Calculated properties

compound  symmetry  method  result
Zn₃NiPt  C2/c  MACE-MPA-0 (machine-learned potential)  volume of the unit cell 271.3 Å³; number of atoms in the cell 20
Fe₂Sc₃O₇  Cm  PBE+U  volume of the unit cell 570.7 Å³; number of atoms in the cell 48; volume per atom 11.89 Å³